Simulation summary

We ran DFT-PBEsol on AlB2-type YB2 [P6/mmm] and found that its volume of the unit cell (Z = 1) is 35.47 Å³.
We ran PET-OMAD-S (machine-learned potential) on Pb6TeS2Se3 [Cm] and found that its unit cell volume is 690.1 Å³ and its number of atoms in the cell is 24.
We ran DFT-HSE06 on Au<sub>2</sub>InGaSe<sub>4</sub> [No. 121] and found that its volume of the conventional unit cell (16 atoms) is 417.7 Å³.
We ran DFT-PBEsol on Al<sub>4</sub>As<sub>3</sub>Sb [No. 156] and found that its cell volume is 195.5 Å³ and its number of atoms in the cell is 8.
When Ba2SmMoO6 [C2/m] is calculated with r2SCAN+U, the volume of the unit cell is 307.6 Å³, the number of formula units Z is 2 and the volume per atom is 15.38 Å³.
When Y<sub>2</sub>Ni<sub>3</sub>Ga<sub>9</sub> [No. 63] is calculated with DFT-PBE, the unit-cell volume is 908.3 Å³ and the number of atoms in the cell is 56.
When Ti<sub>2</sub>RuFeO<sub>6</sub> [No. 146] is calculated with PET-OMAD-S (machine-learned potential), the unit-cell volume (hexagonal axes, Z = 3) is 287.5 Å³ and the volume per atom is 9.582 Å³.
We ran DFT-PBEsol on Mg<sub>2</sub>NiO<sub>4</sub> [No. 74] and found that its unit cell volume is 281.9 Å³ and its number of atoms in the cell is 28.